Computed values

compound & space group & case & method & width of the defect's emission band at half its height, at 300 K [eV] & defect's Huang-Rhys factor \\
\hline
Zr₂ON₂ & C2/m & antimony-for-zirconium substitution (Sb_Zr) & DFT (r2SCAN) & 0.54 & 12.1 \\